We ran r2SCAN-L on LuS₂ (P2₁/c, No. 14) and found that its formation energy is -1.82 eV per atom.
When the Hg₀.₃₁₂₅Cd₀.₁₂₅Mg₀.₅₆₂₅S₀.₄₃₇₅Se₀.₅₆₂₅/GaSb₀.₆₂₅As₀.₃₇₅ heterojunction, strained to InP (110) is calculated with HSE06 + SOC (remark: this method failed a lab check: barrier for electrons), the electron barrier from the first layer into the second is 0.397 eV.
We ran DFT-r2SCAN on FeCoIrAl (F-43m, No. 216) and found that its magnetisation is 1.15 T and its spin polarisation at Fermi level is 100 %.
We ran DFT-r2SCAN on CaY₂SnO₆ (R-3, No. 148) and found that its energy above hull is 99 meV/atom, its cohesive energy is 6.16 eV/atom, its density is 5.11 g/cm³ and its formation energy with spin-orbit coupling is -3.090 eV/atom.
We ran MGGAC on tetragonal CHN (I4mm, No. 107) (at 1 GPa) and found that its calculated smallest direct gap is 7.730 eV.
When Ti₂Ge₃C₅ (P3m1, No. 156) is calculated with DFT-r2SCAN, the lowest optical phonon at the zone centre (negative if imaginary) is 90.79 cm⁻¹, the mean lattice thermal conductivity at 300 K is 90.28 W/(m K), the lattice thermal conductivity across the c axis at 300 K is 113.3 W/(m K) and the mean lattice thermal conductivity at 300 K with a single isotope of each element is 144.9 W/(m K).
We ran DFT-PBEsol on Mg₅S₂SeTe₂ (R3m, No. 160) and found that its calculated band gap is 1.45 eV.
We ran r2SCAN+rVV10 on orthorhombic ScSi(010)/orthorhombic Sc₂Te₃(001) (remark: this method failed a lab check: work of separation) and found that its work of separation is 0.93 J/m².
We ran r2SCAN with HSE06 band edges on a Zn vacancy defect in CuZn₂AlSe₄ (I-42m, No. 121) (remark: further charges may be stable) and found that its zero phonon line (electron capture at charge -1) is 1.37 eV.
When Bi on Ge's site next to interstitial F in diamond-cubic Ge (Fd-3m) is calculated with DFT-r2SCAN, the binding energy (positive if they attract) (Bi_Ge(+1) + F_i(-1) → Bi_Ge–F_i(0)) is 0.48 eV.
We ran DFT-HSE06 on Cs2RbNiBr6 (P-3m1) and found that its calculated band gap is 0.00 eV.
When Cs₃Fe₂Cl₈ (C2/m, No. 12) is calculated with DFT-HSE06, the calculated band gap is 0.00 eV.
When MgCd₃Zn₃Te₇ (R3m, No. 160) is calculated with DFT-r2SCAN, the lowest optical phonon at the zone centre (negative if imaginary) is 18.50 cm⁻¹.
When hexagonal La(0001)/cubic Co(111) is calculated with r2SCAN+rVV10, the work of separation is 3.27 J/m², the shortest distance across is 2.57 Å and the contact potential is -1.81 eV.
When HfNiZn₁₁ (C2/m, No. 12) is calculated with DFT-r2SCAN, the quadrupole coupling size (Ni) is 5.19 MHz and the highest NQR line (Ni) is 2.64 MHz.
In experiments on HgSe (zincblende, F-43m), the bulk modulus is 50 GPa. When cinnabar-type HgSe is calculated with r2SCAN+rVV10, the bulk modulus is 25 GPa.